Calculated properties

monoclinic CoCdSb2S2 (Pm, No. 6) by DFT-PBEsol => cell volume (6 atoms) 123.3 Å³